tetragonal CrCoAl (space group I4mm) was studied in MACE-MPA-0 (machine-learned potential) (remark: doubtful: it relaxed to a cell whose proportions differ from the given one's by over 8%), where its Hill-averaged shear modulus G_H equals 72.99 GPa, its E_Hill equals 185.8 GPa, its single-crystal elastic constant C11 equals 221.9 GPa, its single-crystal elastic constant C12 equals 40.87 GPa, its single-crystal elastic constant C13 equals 139.8 GPa and its single-crystal elastic constant C33 equals 196.0 GPa.
orthorhombic WCu6Ti5 (space group Cmmm) was studied in PET-OMat-S (machine-learned potential), where its Hill-averaged shear modulus G_H equals 23.72 GPa, its E_Hill equals 67.22 GPa, its polycrystalline Poisson's ratio ν (Hill average) equals 0.417, its longitudinal sound speed in the polycrystalline material equals 4.650 km/s, its polycrystalline shear wave velocity equals 1.754 km/s and its θ_D from elastic constants equals 243.3 K.
Within MACE-MPA-0 (machine-learned potential), hexagonal ZrCuAl (space group P6_3/mmc) is found to have a Hill-averaged shear modulus G_H of 66.25 GPa, an E_Hill of 164.2 GPa, a single-crystal elastic constant C11 of 230.2 GPa, a single-crystal elastic constant C12 of 72.43 GPa, a single-crystal elastic constant C13 of 64.91 GPa and a single-crystal elastic constant C33 of 124.0 GPa.
tetragonal Sc2As (space group P4/nmm) was studied in MACE-MPA-0 (machine-learned potential), where its Hill-averaged shear modulus G_H equals 51.03 GPa, its E_Hill equals 127.5 GPa, its single-crystal elastic constant C11 equals 134.0 GPa, its single-crystal elastic constant C12 equals 64.93 GPa, its single-crystal elastic constant C13 equals 45.44 GPa and its single-crystal elastic constant C33 equals 185.8 GPa.
Within PET-MAD-S 1.6 (machine-learned potential), Cd6Se2TeS3 (space group P1) is found to have a Hill-averaged shear modulus G_H of 14.86 GPa, an E_Hill of 40.64 GPa, a polycrystalline Poisson's ratio ν (Hill average) of 0.368, a longitudinal sound speed in the polycrystalline material of 3.687 km/s, a polycrystalline shear wave velocity of 1.686 km/s and a θ_D from elastic constants of 186.4 K.
Ga7AlAs7Bi (space group R3m) was studied in PET-MAD-S 1.6+D3(BJ) (machine-learned potential), where its Hill-averaged shear modulus G_H equals 37.60 GPa, its E_Hill equals 93.91 GPa, its single-crystal elastic constant C11 equals 117.2 GPa, its single-crystal elastic constant C12 equals 37.65 GPa, its single-crystal elastic constant C13 equals 30.62 GPa and its single-crystal elastic constant C33 equals 128.6 GPa.
trigonal Mg4NiPdAl2 (space group P-3m1) (2 + 2 superlattice) was studied in EAM (force field), where its Hill-averaged shear modulus G_H equals 16.73 GPa, its E_Hill equals 46.20 GPa, its polycrystalline Poisson's ratio ν (Hill average) equals 0.381, its longitudinal sound speed in the polycrystalline material equals 5.087 km/s, its polycrystalline shear wave velocity equals 2.233 km/s and its θ_D from elastic constants equals 278.6 K.
tetragonal ZrNiGe2 (space group P4/nmm) was studied in PET-OMat-S (machine-learned potential), where its Hill-averaged shear modulus G_H equals 62.09 GPa, its E_Hill equals 157.9 GPa, its single-crystal elastic constant C11 equals 179.9 GPa, its single-crystal elastic constant C12 equals 71.82 GPa, its single-crystal elastic constant C13 equals 92.00 GPa and its single-crystal elastic constant C33 equals 163.8 GPa.
Within PET-OMAD-S+D3(BJ) (machine-learned potential), monoclinic W3MoS4O4 (space group Pm) is found to have a Hill-averaged shear modulus G_H of 41.87 GPa, an E_Hill of 105.0 GPa, a maximum zone-centre vibrational frequency of the computational cell of 621.4 cm-1, a mixing enthalpy with respect to Pmm2 W3MoS8 and Pmm2 W3MoO8 of 48.72 meV/atom and a polycrystalline Poisson's ratio ν (Hill average) of 0.254.
Ti2Ni12AlGa (space group I4/mmm) was studied in PET-OMat-S (machine-learned potential), where its Hill-averaged shear modulus G_H equals 90.48 GPa, its E_Hill equals 233.6 GPa, its maximum zone-centre vibrational frequency of the computational cell equals 326.2 cm-1, its mixing enthalpy with respect to P4/mmm TiNi6Ga and P4/mmm TiNi6Al equals 0.686 meV/atom, its polycrystalline Poisson's ratio ν (Hill average) equals 0.291 and its longitudinal sound speed in the polycrystalline material equals 6.152 km/s.
cubic NiZnAs (space group F-43m) was studied in PET-OMat-S (machine-learned potential), where its Hill-averaged shear modulus G_H equals 32.62 GPa, its E_Hill equals 89.06 GPa, its single-crystal elastic constant C11 equals 142.9 GPa, its single-crystal elastic constant C12 equals 93.74 GPa, its single-crystal elastic constant C44 equals 39.44 GPa and its polycrystalline Poisson's ratio ν (Hill average) equals 0.365.
Within r2SCAN meta-GGA, rhombohedral LuOF (space group R-3m) is found to have a Hill-averaged shear modulus G_H of 72.34 GPa, an E_Hill of 188.6 GPa, a single-crystal elastic constant C11 of 263.0 GPa, a single-crystal elastic constant C12 of 116.4 GPa and a single-crystal elastic constant C13 of 114.7 GPa.
Within PET-OMat-S (machine-learned potential), triclinic W2Rh2CoAl5 (space group P-1) (P-1 order) is found to have a Hill-averaged shear modulus G_H of 72.87 GPa, an E_Hill of 191.2 GPa, a maximum zone-centre vibrational frequency of the computational cell of 380.4 cm-1, an E − E(C2/m ordering) of 2.521 meV/atom, a polycrystalline Poisson's ratio ν (Hill average) of 0.312 and a longitudinal sound speed in the polycrystalline material of 5.438 km/s.
trigonal HfZr3Re8 (space group P3m1) was studied in PET-MAD-S 1.6 (machine-learned potential), where its Hill-averaged shear modulus G_H equals 29.99 GPa, its E_Hill equals 84.41 GPa, its maximum zone-centre vibrational frequency of the computational cell equals 217.9 cm-1, its mixing enthalpy with respect to P63/mmc HfRe2 and P63/mmc ZrRe2 equals 1.875 meV/atom, its polycrystalline Poisson's ratio ν (Hill average) equals 0.408 and its longitudinal sound speed in the polycrystalline material equals 3.526 km/s.
Within r2SCAN meta-GGA, orthorhombic Zn4SSe2Te (space group Amm2) is found to have a Hill-averaged shear modulus G_H of 30.14 GPa, an E_Hill of 77.96 GPa, a maximum zone-centre vibrational frequency of the computational cell of 281.2 cm-1, a polycrystalline Poisson's ratio ν (Hill average) of 0.293, a longitudinal sound speed in the polycrystalline material of 4.458 km/s and a polycrystalline shear wave velocity of 2.411 km/s.
Within PET-OMat-S (machine-learned potential), Ta3In (space group Pm-3n) is found to have a Hill-averaged shear modulus G_H of 30.38 GPa, an E_Hill of 86.13 GPa, an energy relative to the P4/mmm phase of 58.32 meV/atom, a polycrystalline Poisson's ratio ν (Hill average) of 0.417, a longitudinal sound speed in the polycrystalline material of 3.843 km/s and a polycrystalline shear wave velocity of 1.447 km/s.